| Formula | Symmetry | Theory | Distance to the next valence band [eV] |
|---|---|---|---|
| CaGeP2 | I-42d | r²SCAN | 1.17 |